First-principles data

| Crystal | Space group | Case | Functional | Remark | Result | measured |
|---|---|---|---|---|---|---|
| AuZnZr2 | P4/mmm | - | HSE12s | - | lowest zone-center optical phonon frequency (negative if imaginary) 83.24 cm-1 | - |
| coesite (O2Si) | - | - | DFT (PBEsol) | - | electron band mass 0.47 m_e | O2Si (amorphous): electron mass 0.5 m_e (film, tunnelling effective mass, thermally grown thin oxide, Fowler-Nordheim tunnelling) |
| Am3EuO16V4 | P-4m2 | - | r2SCAN meta-GGA | - | average QTAIM charge of Eu 2.05 e; average QTAIM charge of Am 2.27 e; average QTAIM charge of V 2.26 e; average QTAIM charge of O -1.12 e | - |
| Al5Ir4Pt | P4/mmm | - | r2SCAN meta-GGA | - | average QTAIM charge of Ir -2.34 e; average QTAIM charge of Pt -1.92 e; average QTAIM charge of Al 2.26 e | - |
| Ge4InLa2Ni3 | P-4m2 | - | r2SCAN meta-GGA | - | number of 5d electrons per lanthanum atom in filled states 2.3; occupied La 5d band centre relative to E_F -2.84 eV; number of 4f electrons per lanthanum atom in filled states 0.2; occupied La 4f band centre relative to E_F -1.81 eV; number of 3d electrons per nickel atom in filled states 8.9; occupied Ni 3d band centre relative to E_F -1.92 eV | - |
| GaKO7V2 | P21 | - | r2SCAN+U | - | r2SCAN+U phonon thermal conductivity in the a direction at 300 K from Boltzmann transport theory 1.35 W m⁻¹ K⁻¹; lattice thermal conductivity along the b axis at 300 K (BTE, r2SCAN+U) 1.39 W m⁻¹ K⁻¹; lattice thermal conductivity along the c axis at 300 K (BTE, r2SCAN+U) 0.46 W m⁻¹ K⁻¹; phonon thermal conductivity κ_ph in the direction where it is highest, from the Boltzmann equation with r2SCAN+U at 300 K 1.39 W m⁻¹ K⁻¹; thermal-conductivity-weighted median phonon mean free path Λ_50 at 300 K (Boltzmann transport, r2SCAN with Hubbard U) 9.9 nm; average lattice thermal conductivity of the isotopically pure crystal at 300 K (BTE, r2SCAN+U) 1.06 W m⁻¹ K⁻¹ | - |
| half-Heusler BiCePt | - | - | r2SCAN meta-GGA | - | average volume per atom 27.0 Å³/atom | - |
| Ni2Si3Sr | Cmcm | - | r2SCAN meta-GGA | - | interband ε_2 at 3 eV 13; interband ε_2 at 5 eV 11 | - |
| Al3Ga5C2O8 | P1 | - | vdW-DF2 | - | mixing enthalpy with respect to Cmc21 Al4CO4 and Cmc21 Ga4CO4 -7.215 meV per atom | - |
| orthorhombic NiB(010) grown on cubic MgO(100) | - | - | r2SCAN+rVV10 | this method failed a lab check: work of separation | work of separation W_sep 1.45 J/m^2 | - |
| MgCd3Hg2S6 | P3m1 | -0.8% uniaxial strain along [11-20] | HSE06 hybrid DFT | - | lowest zone-center optical phonon frequency (negative if imaginary) 23.51 cm-1 | - |
| zircon-type HfO4Si | - | migration of the chlorine interstitial, q=+1 | HSE06 hybrid DFT | The lowest form's or the saddle's largest moves, in the smaller cell and then in HSE06, add up to over 0.8 Å, so HSE06's value is less sure; this method missed its lab check | energy barrier to migration along [0 0 1] 0.22 eV | - |
| Cu5FeGa2 | P4/mmm | - | r2SCAN+SOC | - | magnetocrystalline anisotropy constant 0.21 MJ/m³; MAE 0.13 meV per magnetic atom; anisotropy field 1.7 T; dimensionless magnetic hardness (κ) 1.68; theoretical maximum energy product 18 kJ/m³; magnetic polarization J (spin only) 0.30 T | - |
| Ir4La2MnP3 | P-4m2 | - | r2SCAN meta-GGA | - | shear elastic modulus 82.7 GPa; tensile modulus 215 GPa; Poisson ratio (ν) 0.30; density ρ 11.6 g/cm^3; bulk modulus −V(∂P/∂V) 180 GPa; universal anisotropy factor A_U 0.12 | - |
| GaPrRh4 | P6/mmm | - | DFT (PBEsol) | - | average volume per atom 16.9 Å³/atom | - |
| MgGaGe | R-3m | - | r2SCAN meta-GGA | - | principal component of the electric field gradient at the magnesium site -0.05 ×10²¹ V/m²; η_Q(Mg) 0.00; abs(C_Q) for Mg 0.236 MHz; highest-frequency Mg NQR line 0.071 MHz; principal component of the electric field gradient at the gallium site -2.48 ×10²¹ V/m²; η_Q(Ga) 0.00 | - |
| MoO3Sr | P21/m | - | r2SCAN+U | - | average QTAIM charge of Sr 1.63 e; average QTAIM charge of Mo 2.33 e; average QTAIM charge of O -1.32 e | - |
| GaN3Sr3 | P63/m | at 600 K | r2SCAN meta-GGA | - | κ_L,a 2.3 W m⁻¹ K⁻¹; b-direction phonon thermal conductivity k_ph 2.3 W m⁻¹ K⁻¹; c-axis lattice thermal conductivity 3.3 W m⁻¹ K⁻¹ | - |
| chalcopyrite MgSiP2 | I-42d | Li on Mg's site | r2SCAN with HSE06 band edges | further charges may be stable | transition level ε(−1/0) measured from the VBM 0.46 eV; transition level ε(−1/0) measured down from the CBM 1.54 eV | - |
| FeGa2O12P3 | Cmcm | - | r2SCAN+U | - | bulk modulus B 119 GPa | - |
| Ba2GeO4 | I4/mmm | +2% uniaxial strain along [001] | DFT-LDA | - | lowest zone-center optical phonon frequency (negative if imaginary) 105.5 cm-1 | - |
| S5SbSe | P1 | - | r2SCAN+rVV10 | - | electron effective mass parallel to the layers 0.83 m_e; DOS effective mass m_d* of the conduction band 2.0 m_e; effective conduction band density of states (300 K) 7.3e+19 cm⁻³; energy separation to the next conduction band 0.34 eV; m_h* 3.0 m_e; in-plane hole mass 2.8 m_e | - |
| NiO3Ti | P1 | - | r2SCAN+U shifted to the HSE06 gap | - | direct absorption edge (α = 1 μm⁻¹) 3.34 eV; calculated absorption onset energy minus bandgap 0.38 eV; direct absorption edge (α = 10 μm⁻¹) 4.31 eV; direct-transition absorption coefficient α(589 nm) 0.00 per μm; ideal solar conversion efficiency of a 0.5 micron thick PV cell without phonon-assisted absorption 2.0 % | - |
| Bi2Hf2Ni4Sb2Zr | I-42m | - | r2SCAN meta-GGA | - | avg. on-site spring constant k of Hf 191 N/m; avg. on-site spring constant k of Zr 182 N/m; avg. on-site spring constant k of Ni 144 N/m; avg. on-site spring constant k of Bi 156 N/m; avg. on-site spring constant k of Sb 175 N/m | - |
| AlMoO3 | C2/c | (310) surface | r2SCAN+U | - | surface energy per unit area 1.50 J/m^2 | - |
| LiO4SiY | P21/c | - | r2SCAN meta-GGA | - | average volume of lithium atoms by Bader partitioning 3.2 Å^3; average volume of yttrium atoms by Bader partitioning 12.5 Å^3; average volume of silicon atoms by Bader partitioning 2.8 Å^3; average volume of oxygen atoms by Bader partitioning 16.1 Å^3 | - |
| Pd2SiZr | Cmcm | - | r2SCAN meta-GGA | - | average volume per atom 16.0 Å³/atom | - |
| BaO6Te2 | Cmcm | at 600 K | r2SCAN meta-GGA | - | phonon frequency at 50% of cumulative κ_lat (grain size 100 nm) 150 cm-1; phonon frequency at 90% of cumulative κ_lat (grain size 100 nm) 519 cm-1 | - |
| W3Zr–a-HfO2 interface | - | - | r2SCAN meta-GGA | a learned potential made the glass; this method failed a lab check: effective work function on HfO₂ | effective work function 3.702 eV | - |
| Ca2MgIn | Fm-3m | - | r2SCAN meta-GGA | metallic, and in good metals electrons carry most of the heat | bulk modulus divided by modulus of rigidity 1.51; longitudinal sound velocity 4.45 km/s; transverse sound velocity 2.64 km/s; average speed of sound 2.92 km/s; Debye temperature θ_D 283 K; κ_L,min 0.57 W m⁻¹ K⁻¹ | - |
| As5FY6 | C2/m | - | r2SCAN meta-GGA | - | Drude plasma energy ħΩ_p 3.33 eV; √⟨v_F²⟩ 5.88 ×10⁵ m/s; resistivity–mean free path product (ρλ) 26.9 ×10⁻¹⁶ Ω m²; minimum plasma frequency 3.15 eV; ħω_p (max) 3.46 eV; product of bulk resistivity and mean free path (ρ_0λ) along the optimal axis 24.9 ×10⁻¹⁶ Ω m² | - |
| BrF6Np2 | C2/m | - | r2SCAN shifted to the HSE06 gap | - | 589 nm index of refraction with vibration direction approximately normal to (100) 1.47; refractive index at 9° from [001] at a wavelength of 589 nm 1.87; b-axis refractive index at 589 nm 1.89 | - |